First-principles data

formula; symmetry; method; result
YP; Fm-3m; optB86b-vdW; "unit cell volume 179.4 Å³; number of formula units Z 4"
aluminum antimonide AlSb; -; PET-MAD-S 1.6 (machine-learned potential); "volume of the unit cell 236.6 Å³; number of formula units Z 4"
orthorhombic Li2CdGeS4; No. 31; HSE06+D3; "unit cell volume 323.2 Å³; number of atoms in the cell 16"
orthorhombic intermetallic MnPtCo3Ni3; No. 38; SevenNet-l3i5 (machine-learned potential); "unit-cell volume 187.0 Å³; number of formula units Z 2; volume per atom 11.69 Å³"
rhombohedral intermetallic AlRhCo2; No. 166; MACE-MPA-0 (machine-learned potential); "volume of the conventional unit cell (hexagonal axes) 150.2 Å³; number of atoms in the cell 12"
orthorhombic Na3AsS4; No. 31; DFT-r2SCAN; "cell volume V 432.6 Å³; number of atoms in the cell 16; volume per atom 27.04 Å³"
tetragonal Ti3SnSi4S16; No. 119; PBE+D3(BJ); unit cell volume (Z = 2) 1047 Å³
Ge3Ir2Te3; R-3; r2SCAN+D4; "volume of the conventional unit cell (hexagonal axes) 1087 Å³; number of formula units Z 6"
rhombohedral Ca2MgN6C6O6; No. 148; HISS; "unit cell volume (hexagonal axes) 629.7 Å³; number of formula units Z 3; volume per atom 9.996 Å³"
cubic Laves phase HfNi2; -; DFT (LDA); unit cell volume (Z = 8) 309.1 Å³
Cu; -; DFT-PBE; "volume of the conventional unit cell 47.73 Å³; number of atoms in the cell 4"
orthorhombic cadmium lead arsenide CdPbAs2; No. 39; PET-OMAD-S (machine-learned potential); "conventional cell volume 944.9 Å³; number of atoms in the cell 32"